formula	space group	system	functional	remark	result
CuAsO4	C2/m	Si on As's site, in equilibrium with the phases into which the crystal would decompose	r2SCAN+rVV10 with HSE06 band edges	further charges may be stable	energy of defect formation with the Fermi level at the gap centre 2.05 eV
Ti<sub>2</sub>IrSi<sub>2</sub> (100) surface	P4/mbm, no. 127	6.1 Å thick film	N12	-	electron work function 3.96 eV
Pnma K<sub>2</sub>SO<sub>4</sub>(010)/Pmmn CrSBr(001)	-	-	r2SCAN+rVV10 with HSE06 band edges	-	E<sub>v</sub>(K<sub>2</sub>SO<sub>4</sub>) - E<sub>v</sub>(CrSBr) -0.62 eV; E<sub>c</sub>(K<sub>2</sub>SO<sub>4</sub>) - E<sub>c</sub>(CrSBr) 5.23 eV
YInGa<sub>2</sub>	P4/mmm, no. 123	-	DFT (r2SCAN)	-	σ<sub>abs</sub>/V for a small spherical nanoparticle in water at λ = 400–700 nm 11 μm²/μm³; σ<sub>abs</sub>/V for a small spherical nanoparticle in water at λ = 700–1350 nm 3.5 μm²/μm³
WSb11As12Te36	Pm	-	r2SCAN+rVV10	-	magnetic moment per atom 0.00 μB per atom
C<sub>6</sub>H<sub>8</sub>Li<sub>2</sub>O<sub>4</sub>	P-1, no. 2	-	r2SCAN+rVV10	-	average Bader charge of Li 0.91 e; average Bader charge of H 0.01 e; average Bader charge of C 0.58 e; average Bader charge of O -1.35 e
Cu<sub>3</sub>NbS<sub>2</sub>Te<sub>2</sub>	Cmm2, no. 35	I-for-Te substitution (I<sub>Te</sub>), 1 out of 8	r2SCAN+D3(BJ)	-	energy of substitution 0.83 eV
HfVSi2O7	C2	-	r2SCAN+U	-	stiffness matrix element C<sub>46</sub> 19.7 GPa
Y<sub>4</sub>TaN<sub>5</sub>	I4, no. 79	-	DFT (r2SCAN)	-	⟨V<sub>Bader</sub>⟩(Y) 13.0 Å^3; ⟨V<sub>Bader</sub>⟩(Ta) 11.8 Å^3; ⟨V<sub>Bader</sub>⟩(N) 14.6 Å^3
La<sub>6</sub>RhO<sub>12</sub>	R-3, no. 148	temperature: 600 K	DFT (r2SCAN)	-	κ<sub>L</sub> ∥ a (within one 100 nm grain) 1.6 W/m·K; b-axis κ<sub>ph</sub> within one 100 nm crystallite 1.6 W/m·K; grain-interior phonon thermal conductivity parallel to c at 100 nm grain size 1.8 W/m·K
PtAu<sub>3</sub>	R-3m, no. 166	-	DFT (r2SCAN)	-	magnetic moment per atom 0.00 μB per atom
MnP-type NiSi	Pnma	-2% uniaxial strain along [001]	hybrid DFT (HSE06)	-	DOS within ~0.2 eV of E<sub>F</sub> 0.185 states/eV per atom
Cs2OSeCl4	Cmcm	-	r2SCAN+rVV10	-	number of electrons in occupied 3p states per Cl atom 5.5; mean energy of the filled chlorine 3p states measured from the valence band edge -1.06 eV
CsKAgSb (110) surface	Ama2, no. 40	12.8 Å thick film	hybrid DFT (HSE06)	-	surface EA 2.66 eV
MgCoF<sub>6</sub>	R-3, no. 148	-	r2SCAN+U	-	enthalpy of formation -2.53 eV atom⁻¹
Co<sub>49</sub>Fe<sub>24</sub>Zr<sub>15</sub>Si<sub>12</sub> glass (at.%)	-	-	DFT (r2SCAN)	a learned potential made the glass	mass density ρ<sub>m</sub> 7.64 g/cc